Simulation summary

Compound	Symmetry	System	Functional	Remark	Result
(0001)-oriented rhombohedral NdOF surface	-	19.5 Å slab	r2SCAN meta-GGA	doubtful: the run may have ended in a false, metastable or unconverged electronic or spin state	maximum site-projected spin moment 2.944 μ_B
intermetallic Mn3Al	I4/mmm	-	r2SCAN meta-GGA	-	net spin moment 0.5 μ_B/atom
copper niobium selenide (CuNbSe3)	R-3	-	DFT (PBEsol)	-	R at 589 nm 45.95 %; extinction coefficient k at 589 nm 2.477; n at 193 nm 1.928; extinction coefficient k at 193 nm 1.802
intermetallic Cr2Pd9Zn	P4/mmm	-	r2SCAN meta-GGA	-	average Bader charge of Cr 1.03 e; average Bader charge of Pd -0.29 e; average Bader charge of Zn 0.57 e